DFT results

Crystal, Space group, Theory, Isochoric heat capacity (50 K) [J/(mol K)], Isochoric heat capacity (100 K) [J/(mol K)], Isochoric heat capacity (200 K) [J/(mol K)], Isochoric heat capacity (298 K) [J/(mol K)], Isochoric heat capacity (600 K) [J/(mol K)], Isochoric heat capacity (1000 K) [J/(mol K)], measured
SrNi3C4O12, R32, r²SCAN+U, 46, 138, 248, 310, 412, 460, -
CsMgPO4 (cesium magnesium phosphate), P2_1/c, r²SCAN, 39.9, 65.1, 99.4, 121.8, 153.3, 165.9, -
Co2YGe2, I4/mmm, r²SCAN, 27.5, 71.0, 105.5, 115.5, 122.5, 124.0, -
PdGeF6, P-31c, r²SCAN, 28.8, 72.8, 132.8, 161.6, 188.0, 195.2, -
alpha-yttrium (Y), -, r²SCAN, 11.8, 20.2, 23.6, 24.3, 24.8, 24.9, heat capacity = 26.4 J/(mol K) (298 K)
BaSi2, P4332, r²SCAN, 21.0, 42.6, 62.4, 68.7, 73.2, 74.1, -
MgMnIn4Se8, R3m, r²SCAN+rVV10, 133, 249, 318, 335, 346, 347, -
In4CdAs4Se, R3m, r²SCAN+rVV10, 97, 174, 225, 238, 246, 248, -